Computed values

[r2SCAN+U] tungsten trichloride (R-3): crystal density = 4.68 g/cm³, E_hull (compound itself excluded from the hull) = -134 meV atom⁻¹
[r2SCAN+U] gallium molybdenum oxide (GaMoO3) (R3c): crystal density = 6.46 g/cm³, E_hull (compound itself excluded from the hull) = 67 meV atom⁻¹
[DFT-PBEsol] intermetallic RuCu (P-6m2): crystal density = 10.82 g/cm³, average nearest-neighbor distance ⟨d_NN⟩ = 2.605 Å, unit cell dimension a = 2.605 Å, c lattice constant = 4.298 Å, avg. NN distance at the Ru site (12 neighbors) = 2.614 Å
[DFT-r2SCAN] Ga7 Ge2 H2 Sb9 (Amm2): crystal density = 5.18 g/cm³, E_hull (compound itself excluded from the hull) = 51 meV atom⁻¹, cohesive energy (E_coh) = 2.87 eV per atom